First-principles data

Crystal, Symmetry, Case, Theory, Remark, Result
K2CaCu6O2(AsO4)4, C2, -, r2SCAN+U, -, K 3p PDOS per atom integrated over occupied states 6.0; barycentre of the filled part of the K 3p band referenced to the valence band edge E_v -12.36 eV; Cu 3d PDOS per atom integrated over occupied states 9.2; barycentre of the filled part of the Cu 3d band referenced to the valence band edge E_v -3.57 eV; As 4s PDOS per atom integrated over occupied states 0.5; barycentre of the filled part of the As 4s band referenced to the valence band edge E_v -9.18 eV
BiMgInBr6, "P-31c, No. 163", -, r2SCAN+rVV10, -, calculated smallest direct gap 2.72 eV; calculated E_gap with SO coupling 1.70 eV
Ag2B2Se3S, C2, -, HSE06, -, V/N 18.3 Å^3/atom
MgBe2S3, "Cc, No. 9", "Se_{S} (next to 2 Be), 1 of 18 replaced", MS1, -, calculated largest gap near E_F 3.760 eV; calculated electronic gap between occupied and empty levels 3.760 eV
CaMnOS, "P63mc, No. 186", -, r²SCAN, -, effective mass of electrons 2.40 m_0
Sr3Ga2SnSi, "Imm2, No. 44", -, HSE06, -, D(E) averaged from about 0.2 eV below to about 0.2 eV above E_F 0.249 states/eV per atom; shear modulus (VRH average) 31.61 GPa; Hill Young's modulus E_H 75.85 GPa; Hill-averaged Poisson ratio 0.200; longitudinal wave velocity of the polycrystalline aggregate 4.340 km/s; transverse sound velocity v_t of the polycrystalline aggregate 2.658 km/s
ScWN3, R3c, "N vacancy, in equilibrium with the phases into which the crystal would decompose", r2SCAN with HSE06 band edges, further charges may be stable, formation energy in the +3 charge state with the Fermi level at the valence band maximum -3.87 eV; formation energy in the +1 charge state with the Fermi level at the valence band maximum 0.79 eV
TaNb2Cr2N5, Imm2, at 10 GPa, PBEsol+DMFT, -, largest screened d-shell local moment in the paramagnetic phase 2.397 Bohr magnetons; largest instantaneous d-electron local moment 2.790 Bohr magnetons
Y6Co2Cu, "Immm, No. 71", -, r²SCAN, -, shortest Co–Co distance 2.17 Å; shortest Y–Co distance 2.75 Å; shortest Y–Cu distance 2.99 Å
Mg2Ni2RuZn5, "P4/mbm, No. 127", -, r²SCAN, -, unsigned quadrupole coupling constant (QCC) of Ni 7.42 MHz; highest Ni NQR frequency 3.95 MHz; Ru-site V_zz 3.96 ×10²¹ V/m²; ruthenium electric field gradient (EFG) asymmetry parameter 0.00; unsigned quadrupole coupling constant (QCC) of Ru 44.0 MHz; highest Ru NQR frequency 13.2 MHz
Rb4TeO5, P-1, -, "r2SCAN, without spin-orbit coupling, over all directions", -, effective mass of electrons 0.45 m_0
Mn2PtS6, "C2/m, No. 12", -, r2SCAN+rVV10, -, vibrational contribution to the free energy at 50 K 46 meV atom⁻¹; vibrational contribution to the free energy at 100 K 44 meV atom⁻¹; vibrational contribution to the free energy at 200 K 32 meV atom⁻¹; vibrational contribution to the free energy at 298 K 11 meV atom⁻¹; vibrational contribution to the free energy at 600 K -94 meV atom⁻¹; vibrational contribution to the free energy at 1000 K -292 meV atom⁻¹